monoclinic Rb2CaSnPo4 [P2/m] by r²SCAN+rVV10 → magnetic moment per formula unit 0.00 μB
V3PtS7Te [R3m] by DFT (LDA) (remark: another spin order may be lower) → magnetic moment per formula unit 2.33 μB
rhombohedral YBi2FeO6 [R3] by DFT-PBE (remark: other calculations of this phase find no net moment) → magnetic moment per formula unit 5.0 μB
orthorhombic RuNbO4 [Cmmm] by DFT-r2SCAN (remark: the magnetic order is undecided) → magnetic moment per formula unit 1.19 μB
cubic KNdBi6 [Fm-3m] by r²SCAN+rVV10 (remark: 4f moments left out) → magnetic moment per formula unit 0.00 μB
Fe2Ni3Rh [Cmmm] by DFT-r2SCAN → magnetic moment per formula unit 9.2 μB
rhombohedral CuPSe3 [R-3] by DFT-PBEsol → magnetic moment per formula unit 0.00 μB
tetragonal CuNi3O4 [I4/mmm] by r²SCAN+U → magnetic moment per formula unit 0.00 μB
hexagonal BaNi3ZnGa [P-6m2] by DFT-r2SCAN → magnetic moment per formula unit 0.00 μB
Hf5Ge3B [P63/mcm] by DFT-r2SCAN → magnetic moment per formula unit 0.00 μB
Ca2Sc4SiSe5 [P2/m] by DFT-r2SCAN → magnetic moment per formula unit 0.00 μB
monoclinic CaMnGeO5 [C2/c] by r²SCAN+U → magnetic moment per formula unit 0.00 μB
tetragonal V2MoPt [P4/mmm] by DFT-r2SCAN → magnetic moment per formula unit 1.79 μB
trigonal YGaBr [P-3m1] by r²SCAN+rVV10 → magnetic moment per formula unit 0.00 μB
monoclinic KEuPO4 [P21/m] by r²SCAN+rVV10 (remark: the magnetic order is undecided) → magnetic moment per formula unit 7.0 μB
monoclinic Nb2PtTe7 [C2/m] by r²SCAN+D4 → magnetic moment per formula unit 0.00 μB
tetragonal YTh2SiN5 [P4/ncc] by DFT-r2SCAN → magnetic moment per formula unit 0.00 μB
rhombohedral TiWCo3Al3 [R-3m] by SCAN (remark: another spin order may be lower) → magnetic moment per formula unit 4.66 μB
tetragonal La3Cu2Sb4 [I-42d] by DFT-r2SCAN → magnetic moment per formula unit 0.00 μB
cubic TaMnRuAl [F-43m] by DFT-r2SCAN (remark: other calculations of this phase find no net moment) → magnetic moment per formula unit 1.00 μB
Cu2Zn3S4 [P63/mmc] by r²SCAN+rVV10 → magnetic moment per formula unit 0.00 μB
trigonal Zr3Co8Au [P3m1] by DFT-r2SCAN → magnetic moment per formula unit 10.31 μB
triclinic copper metavanadate [P-1] by DFT-r2SCAN → magnetic moment per formula unit 1.00 μB
orthorhombic V12AuGe3 [Pmmm] by DFT-r2SCAN → magnetic moment per formula unit 0.00 μB
hexagonal manganese selenide [P63/mmc] by DFT-PBEsol (remark: not the ground state) → magnetic moment per formula unit 3.86 μB
hexagonal BaAgSb [P63/mmc] by HSEsol → magnetic moment per formula unit 0.00 μB
RuCo3Ni2 [Pmmm] by MS2 (remark: another spin order may be lower) → magnetic moment per formula unit 6.36 μB
Al2FeCo3 [P-3m1] by DFT-PBE → magnetic moment per formula unit 5.00 μB
monoclinic Er11Ni8Bi11 [C2] by r²SCAN+rVV10 (remark: 4f moments left out) → magnetic moment per formula unit 0.00 μB
hexagonal Sc2NBr [P63/mmc] by DFT-r2SCAN → magnetic moment per formula unit 0.00 μB
triclinic NpPuO6 [P-1] by r²SCAN+rVV10 → magnetic moment per formula unit 0.00 μB
tetragonal CaLaMg [P4/nmm] by r²SCAN+rVV10 (remark: the magnetic order is undecided) → magnetic moment per formula unit 0.00 μB